{"formula": "Nb5Ru", "sg": "P4/mmm", "xc": "r2SCAN", "unit cell volume [Å³]": 103.1, "number of atoms in the cell": 6}
{"formula": "barium copper telluride (Ba2CuTe3)", "sg": "Pnma, No. 62", "xc": "r2SCAN", "volume of the conventional unit cell (24 atoms) [Å³]": 847.0}